First-principles data

compound	space group	functional	remark	result
Bi2Mo3O12	P21/c	r2SCAN	-	net moment 0.00 μB/formula unit
elpasolite Cs2LiLaCl6	Fm-3m	r2SCAN+rVV10	-	net magnetic moment 0.00 μB per formula unit
Au2ScRuO6 (gold scandium ruthenium oxide)	#5	r2SCAN	-	magnetic moment per formula unit 0.00 μB
GeIrS	#4	r2SCAN	-	net moment 0.00 μB/formula unit
1T-titanium(IV) telluride	#164	B3LYP	it relaxed far from the starting structure	magnetic moment 0.00 μB per formula unit
Heusler TiCo2Ga	-	r2SCAN	-	net magnetisation per formula unit 1.02 μB
In6B (indium boride)	#164	r2SCAN	-	total magnetic moment per formula unit 0.00 μB
intermetallic Cs4Pd	#187	r2SCAN+rVV10	the magnetic order is undecided	total magnetic moment per formula unit 0.41 μB
Nb4O5	Cmmm	r2SCAN	-	total spin moment 0.00 μB/formula unit
intermetallic La3RuIr2In3	#189	LDA	-	total magnetic moment 0.00 μB/formula unit
intermetallic Pt2Ga3	#164	r2SCAN	-	net moment 0.00 μB/formula unit
BiAuO2 (bismuth gold oxide)	#15	HSE06	-	total magnetic moment per formula unit 0.00 μB